DFT results

According to r²SCAN, tetragonal NiPdZnAl in No. 99 has a real part of the dielectric function at 633 nm of -5.6 and an Im(ε) at 633 nm of 9.2. At the r²SCAN level, orthorhombic Hf2PdPt3 in No. 26 shows a real part of the dielectric function at 633 nm of 2.1 and an Im(ε) at 633 nm of 24. At the r²SCAN level, orthorhombic Ti2NbMo3 in No. 74 shows a real part of the dielectric function at 633 nm of -2.1 and an Im(ε) at 633 nm of 18. According to r²SCAN, cubic Au2ZrGa in No. 225 has a real part of the dielectric function at 633 nm of -11 and an Im(ε) at 633 nm of 21. According to r2SCAN+rVV10, monoclinic Ru2TeSe3 in No. 6 has a real part of the dielectric function at 633 nm of 10 and an Im(ε) at 633 nm of 18. At the r²SCAN level, ZrCo4Zn in F-43m shows a real part of the dielectric function at 633 nm of -3.4 and an Im(ε) at 633 nm of 25. At the r²SCAN level, cubic HfRhCuGa in No. 216 shows a real part of the dielectric function at 633 nm of 0.93 and an Im(ε) at 633 nm of 12. At the r²SCAN level, tetragonal LaNi2SnAs in No. 129 shows a real part of the dielectric function at 633 nm of -1.0 and an Im(ε) at 633 nm of 16. According to r²SCAN, rhombohedral Mn2Pd4AlSn in No. 166 has a real part of the dielectric function at 633 nm of -5.2 and an Im(ε) at 633 nm of 7.6. At the r²SCAN level, monoclinic La6O5N in No. 12 shows a real part of the dielectric function at 633 nm of -5.1 and an Im(ε) at 633 nm of 2.0. According to r²SCAN, Hf2Pd3Zn in P4mm has a real part of the dielectric function at 633 nm of 8.0 and an Im(ε) at 633 nm of 14. According to r²SCAN, AgZn4Al5 in C2/m has a real part of the dielectric function at 633 nm of -22 and an Im(ε) at 633 nm of 18. At the r²SCAN level, tetragonal Mg3Rh2 in No. 139 shows a real part of the dielectric function at 633 nm of -5.0 and an Im(ε) at 633 nm of 13. According to r2SCAN+rVV10, CsCl-type YSb in Pm-3m has a real part of the dielectric function at 633 nm of 8.9 and an Im(ε) at 633 nm of 8.3. At the r²SCAN level, monoclinic CaAgAl4 in No. 12 shows a real part of the dielectric function at 633 nm of -11 and an Im(ε) at 633 nm of 31. According to r²SCAN, SrScGa2 in P4/mmm has a real part of the dielectric function at 633 nm of -3.1 and an Im(ε) at 633 nm of 22. According to r²SCAN, MgNi2-type TaZn2 has a real part of the dielectric function at 633 nm of -1.7 and an Im(ε) at 633 nm of 18. At the r²SCAN level, hexagonal Sc4SnGeC2 in No. 187 shows a real part of the dielectric function at 633 nm of -2.7 and an Im(ε) at 633 nm of 19. According to r²SCAN, orthorhombic PrNiC2 in No. 38 has a real part of the dielectric function at 633 nm of 4.9 and an Im(ε) at 633 nm of 12. According to r²SCAN, monoclinic Sr3Pd4Sn4 in No. 12 has a real part of the dielectric function at 633 nm of -6.1 and an Im(ε) at 633 nm of 8.9. According to r²SCAN, tetragonal YZr2Rh3 in No. 123 has a real part of the dielectric function at 633 nm of -0.73 and an Im(ε) at 633 nm of 13. According to r2SCAN+rVV10, monoclinic InTe2 in No. 12 has a real part of the dielectric function at 633 nm of 13 and an Im(ε) at 633 nm of 12. According to r²SCAN, BaPtCuGa in R3m has a real part of the dielectric function at 633 nm of -5.9 and an Im(ε) at 633 nm of 8.9. At the r²SCAN level, monoclinic ScCu3Zn9 in No. 12 shows a real part of the dielectric function at 633 nm of -10 and an Im(ε) at 633 nm of 15. At the r²SCAN level, tetragonal RhZn3 in No. 139 shows a real part of the dielectric function at 633 nm of 0.67 and an Im(ε) at 633 nm of 10. According to r²SCAN, tetragonal Ti10PdSb5 in No. 97 has a real part of the dielectric function at 633 nm of -0.24 and an Im(ε) at 633 nm of 13. According to r²SCAN, tetragonal Sc2MgIr in No. 123 has a real part of the dielectric function at 633 nm of -2.4 and an Im(ε) at 633 nm of 15. According to r²SCAN, HfNb8B12 in Immm has a real part of the dielectric function at 633 nm of 1.7 and an Im(ε) at 633 nm of 20. According to r²SCAN, orthorhombic Pd8Al2Sn in No. 71 has a real part of the dielectric function at 633 nm of -7.9 and an Im(ε) at 633 nm of 21. According to r²SCAN, monoclinic TaNbMo3 in No. 12 has a real part of the dielectric function at 633 nm of -3.8 and an Im(ε) at 633 nm of 27. According to r²SCAN, orthorhombic Y4Au3Si in No. 25 has a real part of the dielectric function at 633 nm of -4.5 and an Im(ε) at 633 nm of 13. At the r²SCAN level, tetragonal Nb5GaAs2 in No. 140 shows a real part of the dielectric function at 633 nm of 1.3 and an Im(ε) at 633 nm of 26.